Crystal; Space group; Method; Result
Ga₂Zn₃MgP₂N₈; P1; PET-OMAD-S+D3(BJ) (machine-learned potential); "unit cell volume (16 atoms) 167.9 Å³; volume per atom 10.49 Å³"
AgAu₈; I4/mmm; DFT (PBEsol); "conventional cell volume 307.8 Å³; number of atoms in the cell 18"